Simulation summary

With r2SCAN, we obtain for ordered Sn0.5Si1.5Ge3Pb (P31m) a unit cell volume of 309.3 Å³ and a number of atoms in the cell of 12.
With PBEsol, we obtain for Ge3 Ti5 (I4/mcm) a unit cell volume (32 atoms) of 495.0 Å³.